Calculated properties

Q: What does r2SCAN, static, by perturbation theory give for Ca3Sc4O9 (R32)?
A: The largest static nonlinear optical coefficient d for parallel polarisations is 2.01 pm/V and the powder-averaged static SHG coefficient is 1.388 pm/V.